Calculated properties

C18H8N4Se2Te2 in No. 2 by r2SCAN+rVV10 => shear modulus G 7.1 GPa, tensile modulus 18.5 GPa, Poisson's ratio σ 0.31, density ρ 2.60 g/cc, incompressibility K 14.8 GPa, A_U 2.0
NbS4 in No. 15 by r2SCAN+rVV10 shifted to the HSE06 gap => long-wavelength index of refraction 2.79, electronic dielectric constant 7.81, RI at 589 nm 3.03, long-wavelength birefringence 0.665, birefringence at a wavelength of 589 nm 0.859, direct absorption onset at α = 1 μm⁻¹ 1.75 eV
NpSeO5, scandium substitutional on neptunium in a sheet, 1 out of 4 by r2SCAN => IP 7.95 eV
BaMg2V2O8 in R-3 by r2SCAN => highest phonon frequency ω_max 966 cm-1, highest zone-center longitudinal optical phonon frequency 966 cm-1, average phonon wavenumber 394 cm-1, T_D derived from the average phonon frequency 755 K, maximum phonon gap width Δω_max 252 cm-1, zero-point energy (ZPE) 73.2 meV per atom
Hf4Bi2AsP in No. 164 by r2SCAN => As 4s electron count per atom (filled states) 1.4, E_F-referenced center of mass of the occupied As 4s partial DOS -12.40 eV, As 4p electron count per atom (filled states) 3.7, E_F-referenced center of mass of the occupied As 4p partial DOS -4.50 eV, P 3p electron count per atom (filled states) 3.7, E_F-referenced center of mass of the occupied P 3p partial DOS -4.52 eV
Ge9Si2C in No. 156, neutral germanium-site vacancy (site 2 of 9), simulation box of 48 atoms by BEEF-vdW => density of states within about 0.4 eV of the Fermi energy 0.159 states/eV per atom
Cu2Ga2Se3Te in No. 5, mercury substitutional on gallium, Hg doping level: 25% by PBEsol => calculated energy gap between occupied and unoccupied states 0.000 eV
tetragonal hafnium oxide (001)/cubic carbon(100) interface, lattice match 4 by r2SCAN+rVV10 => shortest interatomic distance across the interface 1.25 Å, dipole potential step across the interface -0.460 eV
Sc4CS2 in No. 65 by r2SCAN => unscreened free-carrier plasma energy ħω_p 3.36 eV, lowest bare plasma energy over all polarisations 2.61 eV, lowest bulk plasmon energy 18.29 eV, total solar absorptance of an opaque surface 57 %, visible light transmittance of a 10 nm film 52 %, energy width ΔE of the hyperbolic window 0.00 eV
Ag6SeSF2 in No. 1 by HSE06 + spin-orbit coupling => intrinsic Seebeck coefficient at 900 K -279 μV K⁻¹
beta-Ga2O3 in C2/m, Be on Ga's site next to Ti on Ga's site by PBE0 => (0/+1) donor level above the valence band 1.05 eV, (−1/0) acceptor level above the valence band 4.45 eV
YB in No. 63 by r2SCAN => superconducting energy gap 0.12 meV, relative spread of the superconducting gap 100 %, London penetration depth λ_L 52 nm, coherence length in the superconducting state 620 nm, Sommerfeld constant γ including the electron-phonon factor (1 + λ) 4.0 mJ/(K² mol of formula units), D(E_F) including both spins 0.59 per eV per atom
RuIr5 in No. 123 by r2SCAN => unscreened free-carrier plasma energy ħω_p 9.60 eV, lowest bare plasma energy over all polarisations 8.85 eV, LSPR quality factor −ε′/ε″ (λ = 633 nm) 0.59, total solar absorptance of an opaque surface 20 %, visible light transmittance of a 10 nm film 9 %, energy width ΔE of the hyperbolic window 0.00 eV
CrNiRh2 in No. 139 by r2SCAN => reflectance (λ = 450 nm) 64 %, reflectance (λ = 550 nm) 65 %, reflectance (λ = 633 nm) 69 %, reflectance (λ = 650 nm) 70 %
Ba2Ag2HfSe5 in No. 12, p-type conduction by HSE06 + spin-orbit coupling => (S²σ/τ)_max at T = 600 K 8.5 ×10¹⁰ W/(m K² s), (S²σ/τ)_max at T = 900 K 16 ×10¹⁰ W/(m K² s)
MoPtNi4 in F-43m, neutral Mo-on-Ni antisite, 24-atom cell by r2SCAN => mean outward NN displacement Δr around the defect 0.028 Å, largest displacement of a host atom 0.053 Å